Computed values

r2SCAN with HSE06 band edges predicts that an In substitutional on Cd in Cd₄Al₆MoO₁₆ in I4̄3m, #217 has a number of unpaired electrons in the +1 charge state of 0.00, a number of unpaired electrons in the 0 charge state of 1 and a number of unpaired electrons in the -1 charge state of 0.00.

r2SCAN with HSE06 band edges gives a Cu interstitial defect in orthorhombic BaCO₃ in Pnma, #62 (remark: further charges may be stable) a number of unpaired electrons in the +2 charge state of 1, a number of unpaired electrons in the +1 charge state of 0.00 and a number of unpaired electrons in the -1 charge state of 0.00.